r2SCAN predicts that BaCaMnS3 (Pnma) has a stiffness matrix element C<sub>44</sub> of 18.0 GPa, a stiffness matrix element C<sub>55</sub> of 34.0 GPa and a stiffness matrix element C<sub>66</sub> of 16.6 GPa.
r2SCAN+rVV10 predicts that NbS2Br2 (C2/m) has a stiffness matrix element C<sub>44</sub> of 8.4 GPa, a stiffness matrix element C<sub>55</sub> of 4.5 GPa, a stiffness matrix element C<sub>66</sub> of 41.7 GPa, a stiffness matrix element C<sub>15</sub> of -0.2 GPa, a stiffness matrix element C<sub>25</sub> of -1.4 GPa and a stiffness matrix element C<sub>35</sub> of -0.1 GPa.
r2SCAN+rVV10 predicts that IrLa<sub>4</sub>Te<sub>3</sub> (Cmmm) has a stiffness matrix element C<sub>11</sub> of 88.1 GPa, a stiffness matrix element C<sub>13</sub> of 55.8 GPa, a stiffness matrix element C<sub>33</sub> of 100 GPa and a stiffness matrix element C<sub>44</sub> of 20.2 GPa.
r2SCAN gives FeSbSe (P2<sub>1</sub>/c) a stiffness matrix element C<sub>11</sub> of 249 GPa, a stiffness matrix element C<sub>12</sub> of 53.3 GPa, a stiffness matrix element C<sub>13</sub> of 53.2 GPa, a stiffness matrix element C<sub>22</sub> of 270 GPa, a stiffness matrix element C<sub>23</sub> of 42.2 GPa and a stiffness matrix element C<sub>33</sub> of 246 GPa.
r2SCAN+rVV10 gives CdMgGe<sub>2</sub>As<sub>4</sub> (I-4) a stiffness matrix element C<sub>16</sub> of -1.0 GPa.
r2SCAN gives BaSrCu2S2F2 (P4mm) a stiffness matrix element C<sub>11</sub> of 127 GPa, a stiffness matrix element C<sub>12</sub> of 33.6 GPa, a stiffness matrix element C<sub>13</sub> of 52.6 GPa, a stiffness matrix element C<sub>33</sub> of 99.8 GPa, a stiffness matrix element C<sub>44</sub> of 39.3 GPa and a stiffness matrix element C<sub>66</sub> of 22.8 GPa.
r2SCAN predicts that Sn<sub>2</sub>V<sub>4</sub>Nb<sub>3</sub> (P-3m1) has a stiffness matrix element C<sub>11</sub> of 259 GPa, a stiffness matrix element C<sub>12</sub> of 105 GPa, a stiffness matrix element C<sub>13</sub> of 73.7 GPa, a stiffness matrix element C<sub>33</sub> of 276 GPa, a stiffness matrix element C<sub>44</sub> of 62.5 GPa and a stiffness matrix element C<sub>14</sub> of -19.7 GPa.
r2SCAN+U predicts that NiSm₂BaO₅ (No. 71) has a stiffness matrix element C<sub>11</sub> of 272 GPa, a stiffness matrix element C<sub>12</sub> of 58.7 GPa, a stiffness matrix element C<sub>13</sub> of 106 GPa, a stiffness matrix element C<sub>22</sub> of 256 GPa, a stiffness matrix element C<sub>23</sub> of 70.9 GPa and a stiffness matrix element C<sub>33</sub> of 244 GPa.
r2SCAN+rVV10 gives C30H46 (P-1) a stiffness matrix element C<sub>11</sub> of 20.9 GPa, a stiffness matrix element C<sub>12</sub> of 5.5 GPa, a stiffness matrix element C<sub>13</sub> of 6.7 GPa, a stiffness matrix element C<sub>22</sub> of 26.2 GPa, a stiffness matrix element C<sub>23</sub> of 5.8 GPa and a stiffness matrix element C<sub>33</sub> of 29.2 GPa.
r2SCAN+U+rVV10 gives FeCs<sub>5</sub>O<sub>4</sub> (P2<sub>1</sub>/c) a stiffness matrix element C<sub>44</sub> of 10.5 GPa, a stiffness matrix element C<sub>55</sub> of 8.8 GPa, a stiffness matrix element C<sub>66</sub> of 11.9 GPa, a stiffness matrix element C<sub>15</sub> of -3.3 GPa, a stiffness matrix element C<sub>25</sub> of -1.6 GPa and a stiffness matrix element C<sub>35</sub> of -0.9 GPa.
r2SCAN predicts that Cu<sub>2</sub>TiP<sub>2</sub> (P-3m1) has a stiffness matrix element C<sub>11</sub> of 240 GPa, a stiffness matrix element C<sub>12</sub> of 94.6 GPa, a stiffness matrix element C<sub>13</sub> of 91.3 GPa, a stiffness matrix element C<sub>33</sub> of 221 GPa, a stiffness matrix element C<sub>44</sub> of 68.2 GPa and a stiffness matrix element C<sub>14</sub> of 16.6 GPa.
r2SCAN+rVV10 gives WNb<sub>2</sub>Te<sub>6</sub> (C2/m) a stiffness matrix element C<sub>46</sub> of 10.6 GPa.
r2SCAN+U predicts that V<sub>3</sub>TiO<sub>8</sub> (Cc) has a stiffness matrix element C<sub>46</sub> of -5.0 GPa.
r2SCAN gives La2Ga3 (Cmcm) a stiffness matrix element C<sub>11</sub> of 99.4 GPa, a stiffness matrix element C<sub>12</sub> of 31.2 GPa, a stiffness matrix element C<sub>13</sub> of 29.9 GPa, a stiffness matrix element C<sub>22</sub> of 118 GPa, a stiffness matrix element C<sub>23</sub> of 29.5 GPa and a stiffness matrix element C<sub>33</sub> of 138 GPa.
r2SCAN gives Zr<sub>2</sub>ScMgN<sub>4</sub> (Imma) a stiffness matrix element C<sub>44</sub> of 173 GPa, a stiffness matrix element C<sub>55</sub> of 169 GPa and a stiffness matrix element C<sub>66</sub> of 144 GPa.
r2SCAN gives Y2Ga3Al3 (R-3m) a stiffness matrix element C<sub>11</sub> of 112 GPa, a stiffness matrix element C<sub>12</sub> of 47.0 GPa, a stiffness matrix element C<sub>13</sub> of 47.0 GPa, a stiffness matrix element C<sub>33</sub> of 151 GPa, a stiffness matrix element C<sub>44</sub> of 60.9 GPa and a stiffness matrix element C<sub>14</sub> of 4.8 GPa.
r2SCAN predicts that Pt<sub>2</sub>Ca<sub>2</sub>Si (C2/c) has a stiffness matrix element C<sub>46</sub> of 7.6 GPa.
r2SCAN gives IrY<sub>2</sub>Si<sub>2</sub> (C2/m) a stiffness matrix element C<sub>44</sub> of 86.1 GPa, a stiffness matrix element C<sub>55</sub> of 68.6 GPa, a stiffness matrix element C<sub>66</sub> of 91.4 GPa, a stiffness matrix element C<sub>15</sub> of -10.7 GPa, a stiffness matrix element C<sub>25</sub> of 1.2 GPa and a stiffness matrix element C<sub>35</sub> of 5.7 GPa.
r2SCAN gives PdCaF<sub>4</sub> (I4/mcm) a stiffness matrix element C<sub>11</sub> of 110 GPa, a stiffness matrix element C<sub>12</sub> of 67.9 GPa, a stiffness matrix element C<sub>13</sub> of 67.5 GPa, a stiffness matrix element C<sub>33</sub> of 157 GPa, a stiffness matrix element C<sub>44</sub> of 40.7 GPa and a stiffness matrix element C<sub>66</sub> of 40.9 GPa.
r2SCAN predicts that Au<sub>2</sub>Mg<sub>5</sub> (Ibam) has a stiffness matrix element C<sub>44</sub> of 11.3 GPa, a stiffness matrix element C<sub>55</sub> of 25.8 GPa and a stiffness matrix element C<sub>66</sub> of 42.0 GPa.
r2SCAN+rVV10 gives Ag<sub>2</sub>CaBa<sub>2</sub>S<sub>4</sub> (C2/m) a stiffness matrix element C<sub>11</sub> of 94.2 GPa, a stiffness matrix element C<sub>12</sub> of 31.3 GPa, a stiffness matrix element C<sub>13</sub> of 35.1 GPa, a stiffness matrix element C<sub>22</sub> of 104 GPa, a stiffness matrix element C<sub>23</sub> of 37.9 GPa and a stiffness matrix element C<sub>33</sub> of 106 GPa.
r2SCAN gives L10-ordered GaMn a stiffness matrix element C<sub>11</sub> of 193 GPa, a stiffness matrix element C<sub>12</sub> of 50.6 GPa, a stiffness matrix element C<sub>13</sub> of 66.3 GPa, a stiffness matrix element C<sub>33</sub> of 156 GPa, a stiffness matrix element C<sub>44</sub> of 83.0 GPa and a stiffness matrix element C<sub>66</sub> of 65.2 GPa.
r2SCAN gives Gd<sub>2</sub>BaSi<sub>3</sub>O<sub>10</sub> (P2<sub>1</sub>/m) a stiffness matrix element C<sub>44</sub> of 23.1 GPa, a stiffness matrix element C<sub>55</sub> of 50.4 GPa, a stiffness matrix element C<sub>66</sub> of 41.3 GPa, a stiffness matrix element C<sub>15</sub> of -6.2 GPa, a stiffness matrix element C<sub>25</sub> of 12.9 GPa and a stiffness matrix element C<sub>35</sub> of -23.0 GPa.
r2SCAN gives Au<sub>4</sub>La<sub>3</sub>Ca<sub>3</sub> (Amm2) a stiffness matrix element C<sub>44</sub> of 4.4 GPa, a stiffness matrix element C<sub>55</sub> of 17.5 GPa and a stiffness matrix element C<sub>66</sub> of 18.8 GPa.
r2SCAN+U predicts that FeAgF<sub>5</sub> (C2/c) has a stiffness matrix element C<sub>44</sub> of 5.1 GPa, a stiffness matrix element C<sub>55</sub> of 26.2 GPa, a stiffness matrix element C<sub>66</sub> of 16.3 GPa, a stiffness matrix element C<sub>15</sub> of -13.8 GPa, a stiffness matrix element C<sub>25</sub> of 23.0 GPa and a stiffness matrix element C<sub>35</sub> of -16.2 GPa.
r2SCAN predicts that Mg4Ag2Au3 (C2/m) has a stiffness matrix element C<sub>46</sub> of -25.3 GPa.
r2SCAN predicts that rhombohedral Ca<sub>3</sub>SiO<sub>5</sub> has a stiffness matrix element C<sub>11</sub> of 199 GPa, a stiffness matrix element C<sub>12</sub> of 86.9 GPa, a stiffness matrix element C<sub>13</sub> of 60.2 GPa, a stiffness matrix element C<sub>33</sub> of 172 GPa, a stiffness matrix element C<sub>44</sub> of 48.3 GPa and a stiffness matrix element C<sub>14</sub> of -3.4 GPa.
r2SCAN+U and HSE06 predicts that MnNa<sub>2</sub>GeO<sub>4</sub> (Pc) has a stiffness matrix element C<sub>11</sub> of 98.7 GPa, a stiffness matrix element C<sub>12</sub> of 46.4 GPa, a stiffness matrix element C<sub>13</sub> of 59.1 GPa, a stiffness matrix element C<sub>22</sub> of 109 GPa, a stiffness matrix element C<sub>23</sub> of 70.6 GPa and a stiffness matrix element C<sub>33</sub> of 107 GPa.
r2SCAN gives Fe<sub>3</sub>Sm<sub>4</sub>B<sub>6</sub> (C2/m) a stiffness matrix element C<sub>44</sub> of 6.1 GPa, a stiffness matrix element C<sub>55</sub> of 22.7 GPa, a stiffness matrix element C<sub>66</sub> of 115 GPa, a stiffness matrix element C<sub>15</sub> of -15.9 GPa, a stiffness matrix element C<sub>25</sub> of -1.0 GPa and a stiffness matrix element C<sub>35</sub> of 20.2 GPa.
r2SCAN gives AgMg<sub>2</sub>BaGe (I4mm) a stiffness matrix element C<sub>11</sub> of 88.2 GPa, a stiffness matrix element C<sub>12</sub> of 16.9 GPa, a stiffness matrix element C<sub>13</sub> of 32.1 GPa, a stiffness matrix element C<sub>33</sub> of 66.6 GPa, a stiffness matrix element C<sub>44</sub> of 29.0 GPa and a stiffness matrix element C<sub>66</sub> of 22.7 GPa.
r2SCAN+rVV10 predicts that CdHg<sub>4</sub>As<sub>2</sub>I<sub>4</sub> (P2<sub>1</sub>) has a stiffness matrix element C<sub>44</sub> of 7.6 GPa, a stiffness matrix element C<sub>55</sub> of 4.6 GPa, a stiffness matrix element C<sub>66</sub> of 7.3 GPa, a stiffness matrix element C<sub>15</sub> of 2.4 GPa, a stiffness matrix element C<sub>25</sub> of 2.0 GPa and a stiffness matrix element C<sub>35</sub> of -0.9 GPa.
r2SCAN predicts that Al<sub>9</sub>Y<sub>2</sub>Sr (R-3m) has a stiffness matrix element C<sub>11</sub> of 136 GPa, a stiffness matrix element C<sub>12</sub> of 38.4 GPa, a stiffness matrix element C<sub>13</sub> of 42.7 GPa, a stiffness matrix element C<sub>33</sub> of 152 GPa, a stiffness matrix element C<sub>44</sub> of 33.2 GPa and a stiffness matrix element C<sub>14</sub> of -10.3 GPa.